First-principles data

compound; space group; functional; result
trigonal AlGaP2; P3m1, No. 156; PBE; "cell volume 83.50 Å³; number of formula units Z 1"
ThPbI5Br; Cc; PBEsol; "cell volume 1362 Å³; number of formula units Z 4"
tetragonal Pd4KP; P4/mmm, No. 123; r2SCAN; cell volume (Z = 1) 125.5 Å³
tetragonal CaKRbH4; I4mm, No. 107; r2SCAN+D3(BJ); "cell volume 278.7 Å³; number of formula units Z 2"
monoclinic Zn2CdMg2S5; C2, No. 5; r2SCAN; "cell volume 437.2 Å³; number of formula units Z 2"
rhombohedral Pt3Yb2; R-3m, No. 166; r2SCAN; "cell volume (hexagonal axes) 306.0 Å³; number of atoms in the cell 15"
cubic RhOsFeGe; F-43m, No. 216; PBEsol; "cell volume 211.8 Å³; number of formula units Z 4; volume per atom 13.24 Å³"
Cu2TiTe3; C2/m; r2SCAN; cell volume (Z = 4) 569.0 Å³
tetragonal AlNi4Ru2Ge5; I4/mmm, No. 139; PET-OMat-S (machine-learned potential); cell volume (Z = 2) 315.3 Å³
monoclinic TlRbTeO3; P21/c, No. 14; r2SCAN+rVV10; cell volume (Z = 4) 497.0 Å³
tetragonal NiAu6Nb; P4/mmm, No. 123; PBEsol; cell volume (8 atoms) 132.5 Å³
rhombohedral GaMnCrC; R3m, No. 160; PBE; "cell volume (hexagonal axes, 12 atoms) 135.7 Å³; volume per atom 11.31 Å³"
orthorhombic CdMg3O4; Imm2, No. 44; r2SCAN; "cell volume 194.7 Å³; number of formula units Z 2"
epsilon-zinc hydroxide; -; r2SCAN+rVV10; "cell volume (Z = 4) 205.8 Å³; volume per atom 10.29 Å³"
RbNa2LiI4; Cmcm; r2SCAN+rVV10; "cell volume 1144 Å³; number of formula units Z 4"
orthorhombic InSmO3; -; r2SCAN; cell volume (Z = 4) 267.4 Å³